HSE06 + spin-orbit coupling predicts that GaAs0.5Sb0.5/In0.25Al0.75As on In0.315Ga0.685As(001) has an electron barrier from the first layer into the second of 0.206 eV, a hole barrier from the first layer into the second of 0.890 eV, a calculated first layer's gap of 0.808 eV and a calculated second layer's gap of 1.90 eV. HSE06 + spin-orbit coupling gives the junction between MgTe₀.₂₅S₀.₇₅ and magnesium selenide on ZnSe₀.₀₆₂₅Te₀.₉₃₇₅(001) an electron barrier from the first layer into the second of -0.143 eV, a hole barrier from the first layer into the second of 0.558 eV, a calculated first layer's gap of 3.002 eV and a calculated second layer's gap of 3.418 eV. HSE06 + spin-orbit coupling gives the junction between Mg0.125Cd0.1875Zn0.6875O and Zn0.8125Cd0.1875O on Zn0.8125Cd0.1875O(0001) an electron barrier from the first layer into the second of -0.178 eV, a calculated first layer's gap of 2.283 eV and a calculated second layer's gap of 1.956 eV. a dielectric-dependent hybrid + spin-orbit coupling gives the junction between KNb₀.₅Ta₀.₅O₃ and barium titanate on La₀.₅Bi₀.₅ScO₃(001) (remark: this method failed a lab check: barrier for electrons) an electron barrier from the first layer into the second of 0.107 eV. a dielectric-dependent hybrid + spin-orbit coupling predicts that the junction between β-Ga1.5Al0.5O3 and β-Al1.25In0.25Ga0.5O3 on β-Ga1.5Al0.5O3(001) has an electron barrier from the first layer into the second of 0.274 eV, a calculated first layer's gap of 5.547 eV and a calculated second layer's gap of 5.998 eV. HSE06 + spin-orbit coupling predicts that the junction between In₀.₂₅Ga₀.₇₅As₀.₃₁₂₅P₀.₆₈₇₅ and In₀.₃₇₅Al₀.₅Ga₀.₁₂₅As₀.₂₅P₀.₇₅ on GaAs(001) has an electron barrier from the first layer into the second of 0.0744 eV, a hole barrier from the first layer into the second of 0.307 eV, a calculated first layer's gap of 1.71 eV and a calculated second layer's gap of 2.09 eV. HSE06 + spin-orbit coupling predicts that the junction between Ga₀.₆₂₅In₀.₃₇₅As and In₀.₁₂₅Al₀.₄₃₇₅Ga₀.₄₃₇₅As on In₀.₃₇₅Al₀.₆₂₅As(001) has an electron barrier from the first layer into the second of 0.556 eV, a hole barrier from the first layer into the second of 0.171 eV, a calculated first layer's gap of 0.726 eV and a calculated second layer's gap of 1.45 eV. HSE06 + spin-orbit coupling predicts that the junction between Al0.75Ga0.25As0.6875Sb0.3125 and AlSb0.125As0.875 on AlSb0.125As0.875(110) has an electron barrier from the first layer into the second of -0.075 eV, a hole barrier from the first layer into the second of 0.429 eV, a calculated first layer's gap of 1.392 eV and a calculated second layer's gap of 1.746 eV. HSE06 + spin-orbit coupling gives the junction between aluminum arsenide and Al₀.₁₈₇₅Ga₀.₈₁₂₅As₀.₉₃₇₅Sb₀.₀₆₂₅ on GaAs(001) an electron barrier from the first layer into the second of 0.024 eV, a hole barrier from the first layer into the second of -0.594 eV, a calculated first layer's gap of 1.971 eV and a calculated second layer's gap of 1.401 eV. HSE06 + spin-orbit coupling gives ZnSe/GaAs0.875P0.125 on GaAs0.875P0.125(110) (remark: this method failed a lab check: barrier for electrons) an electron barrier from the first layer into the second of 0.012 eV. HSE06 + spin-orbit coupling predicts that the junction between In0.8125Ga0.1875As0.1875Sb0.8125 and Al0.375In0.625Sb on Al0.375In0.625Sb(001) (remark: a layer has next to no gap) has an electron barrier from the first layer into the second of 0.649 eV, a hole barrier from the first layer into the second of 0.0992 eV, a calculated first layer's gap of 0.0103 eV and a calculated second layer's gap of 0.759 eV. a dielectric-dependent hybrid + spin-orbit coupling gives the junction between Ag₀.₅K₀.₅TaO₃ and strontium zirconate on KTaO₃(001) (remark: this method failed a lab check: barrier for electrons) an electron barrier from the first layer into the second of 1.723 eV. HSE06 + spin-orbit coupling gives the junction between Ge₀.₂₅Si₀.₇₅ and Si₀.₈₁₂₅Ge₀.₁₂₅Sn₀.₀₆₂₅ on Si(001) an electron barrier from the first layer into the second of -0.063 eV, a hole barrier from the first layer into the second of -0.115 eV, a calculated first layer's gap of 0.935 eV and a calculated second layer's gap of 0.757 eV. HSE06 + spin-orbit coupling gives InAs0.25P0.75/In0.6875Al0.3125As on InP(001) an electron barrier from the first layer into the second of 0.084 eV, a hole barrier from the first layer into the second of -0.174 eV, a calculated first layer's gap of 1.094 eV and a calculated second layer's gap of 1.003 eV. HSE06 + spin-orbit coupling predicts that the junction between Ge₀.₃₇₅Si₀.₆₂₅ and germanium on Si₀.₅Ge₀.₅(001) has an electron barrier from the first layer into the second of 0.363 eV, a hole barrier from the first layer into the second of -0.602 eV, a calculated first layer's gap of 0.920 eV and a calculated second layer's gap of 0.681 eV. HSE06 + spin-orbit coupling gives GaSb/Cd0.625Mg0.375S0.125Se0.875 on InAs(110) (remark: this method failed a lab check: barrier for electrons) an electron barrier from the first layer into the second of -0.402 eV. HSE06 + spin-orbit coupling predicts that the junction between indium phosphide and Mg₀.₈₁₂₅Zn₀.₁₈₇₅Se on InP(110) (remark: this method failed a lab check: barrier for electrons) has an electron barrier from the first layer into the second of 0.627 eV. HSE06 + spin-orbit coupling gives the junction between Ge₀.₅Si₀.₅ and germanium on Si₀.₈₇₅Sn₀.₁₂₅(110) an electron barrier from the first layer into the second of 0.092 eV, a hole barrier from the first layer into the second of -0.481 eV, a calculated first layer's gap of 0.991 eV and a calculated second layer's gap of 0.602 eV. HSE06 + spin-orbit coupling predicts that Zn0.125Cd0.875Se/Zn0.3125Cd0.6875S0.6875Se0.1875Te0.125 on Zn0.25Cd0.75Se(001) has an electron barrier from the first layer into the second of 0.217 eV, a hole barrier from the first layer into the second of -0.00851 eV, a calculated first layer's gap of 1.44 eV and a calculated second layer's gap of 1.64 eV. HSE06 + spin-orbit coupling gives the junction between gallium phosphide and GaP₀.₆₂₅As₀.₃₇₅ on GaP(001) an electron barrier from the first layer into the second of -0.0114 eV, a hole barrier from the first layer into the second of -0.317 eV, a calculated first layer's gap of 2.22 eV and a calculated second layer's gap of 1.89 eV. HSE06 + spin-orbit coupling predicts that the junction between In₀.₃₁₂₅Al₀.₁₂₅Ga₀.₅₆₂₅As and indium phosphide on InP(001) has an electron barrier from the first layer into the second of 0.123 eV, a hole barrier from the first layer into the second of 0.447 eV, a calculated first layer's gap of 0.814 eV and a calculated second layer's gap of 1.38 eV. HSE06 + spin-orbit coupling predicts that the junction between Si₀.₁₈₇₅Ge₀.₇₈₁₂₅Sn₀.₀₃₁₂₅ and germanium on Ge(110) has an electron barrier from the first layer into the second of -0.0132 eV, a hole barrier from the first layer into the second of -0.102 eV, a calculated first layer's gap of 0.831 eV and a calculated second layer's gap of 0.716 eV. HSE06 + spin-orbit coupling predicts that the junction between Cd₀.₃₁₂₅Zn₀.₆₈₇₅Se and Zn₀.₅₆₂₅Cd₀.₄₃₇₅Se₀.₇₅Te₀.₂₅ on Zn₀.₇₅Cd₀.₂₅Se(001) has an electron barrier from the first layer into the second of 0.00204 eV, a hole barrier from the first layer into the second of -0.481 eV, a calculated first layer's gap of 1.91 eV and a calculated second layer's gap of 1.43 eV. HSE06 + spin-orbit coupling predicts that the junction between Ga0.375In0.625Sb and Al0.75In0.25Sb on Al0.75In0.25Sb(001) has an electron barrier from the first layer into the second of 0.835 eV, a hole barrier from the first layer into the second of 0.406 eV, a calculated first layer's gap of 0.177 eV and a calculated second layer's gap of 1.42 eV.